DFT results

[r2SCAN+rVV10 with HSE06 band edges] Ag(111) on LiCl(001) (rock salt structure): ΦBn = 3.77 eV
[r2SCAN with hybrid band edges] GaN channel with an amorphous AlInO3 dielectric (remark: a learned potential made the glass; this method failed a lab check: barrier for electrons): conduction-band offset ΔEc (AlInO3 relative to GaN) = -0.414 eV
[r2SCAN+rVV10 with HSE06 band edges] P42/ncm AuBr(001) with a Fm-3m NbN(100) overlayer (remark: this method failed a lab check: a barrier's change between two metals on one substrate): ΦBn = 1.71 eV, ΦBp = 0.79 eV
[r2SCAN+rVV10 with HSE06 band edges] Pna21 BeSiN2(100) with a Fm-3m TiN(100) overlayer (remark: this method failed a lab check: a barrier's change between two metals on one substrate): ΦBn = 3.49 eV, ΦBp = 3.01 eV